Calculated properties

Task: estimate the EAM (force field) result for intermetallic PtAu (#194).
Answer: E − E(CuPt-type) 0.200 meV atom⁻¹